Simulation summary

Ta$_{5}$GaSn$_{2}$ (I4/mcm); r2SCAN+rVV10; magnetic moment: 0.00 μB/formula unit
LiTi(CN$_{2}$)$_{2}$ (Pbcn); r2SCAN meta-GGA; magnetic moment: 1.00 μB/formula unit
RaSrHf$_{2}$O$_{6}$ (P4/mmm); r2SCAN meta-GGA; magnetic moment: 0.00 μB/formula unit
K5Fe8Te10 (I4/m); r2SCAN meta-GGA; magnetic moment: 0.00 μB/formula unit
Na3LiFe4Se8 (P1); GGA-PBE; magnetic moment: 0.00 μB/formula unit
Sr$_{2}$Cu$_{3}$Fe$_{3}$O$_{8}$ (P$\bar{3}$); r2SCAN meta-GGA (remark: the magnetic order is undecided); magnetic moment: 5.00 μB/formula unit
LaMn$_{2}$Ga$_{2}$ (I4/mmm); WC (remark: not the ground state); magnetic moment: 6.31 μB/formula unit
BaCo3Ru4O12 (Im-3); PBE+U (remark: another spin order may be lower); magnetic moment: 1.0 μB/formula unit
Sc6CdZnN2 (Fm-3m); r2SCAN meta-GGA; magnetic moment: 0.00 μB/formula unit
MnSO4 (Cc); GGA-PBE; magnetic moment: 0.00 μB/formula unit
Ba$_{6}$NiMn (P$\bar{3}$1c); r2SCAN meta-GGA (remark: not the ground state); magnetic moment: 2.91 μB/formula unit
Rb$_{2}$NiC$_{2}$O$_{6}$ (Fdd2); r2SCAN meta-GGA; magnetic moment: 0.00 μB/formula unit
CsGaO$_{2}$ (Imma); r2SCAN meta-GGA; magnetic moment: 0.00 μB/formula unit
CuAl2O4 (Fd-3m); PBEsol+D3(BJ); magnetic moment: 0.99 μB/formula unit
Rh$_{2}$TiSn (Pmma); r2SCAN meta-GGA; magnetic moment: 0.00 μB/formula unit
CrCu$_{3}$ (I4/mmm); PBEsol+SOC; magnetic moment: 0.00 μB/formula unit
Hg$_{3}$O$_{2}$Cl$_{2}$ (P2$_{1}$/c); r2SCAN meta-GGA; magnetic moment: 0.00 μB/formula unit
Cr$_{3}$Co$_{5}$ (Cmmm); DFT-LDA; magnetic moment: 0.00 μB/formula unit
BaNi2Cr2O8 (P1); PBE+U (remark: another spin order may be lower); magnetic moment: 6.01 μB/formula unit
Ac$_{2}$AgCd (Fm$\bar{3}$m); r2SCAN meta-GGA; magnetic moment: 0.00 μB/formula unit
RuNiCo$_{2}$ (P4/mmm); revPBE (remark: another spin order may be lower); magnetic moment: 3.80 μB/formula unit
copper sesquioxide (R$\bar{3}$c); r2SCAN+U; magnetic moment: 0.00 μB/formula unit
Pd$_{6}$CuTe (C2/m); r2SCAN meta-GGA; magnetic moment: 0.00 μB/formula unit
RbLaO$_{2}$ (R$\bar{3}$m); HSE06 hybrid DFT; magnetic moment: 0.00 μB/formula unit